Computed values

crystal	space group	theory	result
Y2SrF8	P4/mmm	vdW-DF-C09	cell volume (Z = 1) 167.0 Å³; volume per atom 15.18 Å³
AlBNAs	P-6m2	vdW-DF-cx	cell volume 60.96 Å³; number of formula units Z 1
CdPbSeTe	R3m	MACE-MPA-0 (machine-learned potential)	cell volume (hexagonal axes, 12 atoms) 352.7 Å³
Al3CoY2	Cm	PET-OMat-S (machine-learned potential)	cell volume 238.7 Å³; number of formula units Z 2
Zr4Sb2O13	P1	r2SCAN	cell volume (38 atoms) 451.4 Å³; volume per atom 11.88 Å³
HgTe	F-43m	revPBE+D3(BJ)	cell volume 280.1 Å³; number of atoms in the cell 8
TiKSe2	R3m	PET-OMat-S (machine-learned potential)	cell volume (hexagonal axes, Z = 3) 294.5 Å³
MgCu5Ge2O8	C2/m	r2SCAN	cell volume 353.0 Å³; number of atoms in the cell 32
Zn2CuRu	Fm-3m	r2SCAN	cell volume 205.9 Å³; number of formula units Z 4
La2In3Bi3	Pmmm	r2SCAN+rVV10	cell volume 231.0 Å³; number of atoms in the cell 8; volume per atom 28.88 Å³
In3Pt2Cs	P-3m1	r2SCAN+rVV10	cell volume (6 atoms) 163.1 Å³
GaIn5AsPSb4	Cm	PBEsol	cell volume 739.3 Å³; number of atoms in the cell 24
Hf2CP	P63/mmc	r2SCAN	cell volume (Z = 2) 121.3 Å³
Rb2Pb2Sn2O7	P-3	PBEsol	cell volume (13 atoms) 278.8 Å³
RbH	P63/mmc	MS2	cell volume 130.7 Å³; number of atoms in the cell 4
AlRh2Ti	Fm-3m	HSE06	cell volume 221.9 Å³; number of formula units Z 4; volume per atom 13.87 Å³